Simulation summary

orthorhombic CaB5O7F3 [Cmc21, No. 36], holes | r2SCAN + spin-orbit coupling | thermopower at 300 K for a doping level of 1e+18 cm⁻³ 676 μV K⁻¹ | thermopower at 300 K for a doping level of 1e+19 cm⁻³ 478 μV K⁻¹ | thermopower at 300 K for a doping level of 1e+20 cm⁻³ 285 μV K⁻¹ | thermopower at 300 K for a doping level of 1e+21 cm⁻³ 122 μV K⁻¹
monoclinic CsHF [C2/m, No. 12], P = 4.5 GPa | DFT (LDA) | calculated lowest direct band-gap energy E_dir 5.991 eV
SrCa(CO3)2 [Pmc21] | DFT-r2SCAN | ion-clamped dielectric constant 2.69 | lattice contribution to the static dielectric constant 5.23 | refraction index 1.64 | optical anisotropy Δn 0.135 | below-gap reflectance 0.059 | optical polarizability 10.6 Å³ per formula unit
cubic AlNb4Te4Se4 [F-43m, No. 216], (311) surface plane, top layer TeSe (out of TeSe2), then Al, from the bulk band edges | DFT-HSE06 | surface ionization potential 5.48 eV